At the r2SCAN level, W–Zr–N glass (56 at.% W, 5 at.% Zr and 39 at.% N) (remark: a learned potential made the glass) shows a Kubo-Greenwood resistivity at 300 K of 280 μΩ cm.
According to r2SCAN, amorphous W68Si32 (remark: a learned potential made the glass) has a Kubo-Greenwood resistivity at 300 K of 169 μΩ cm.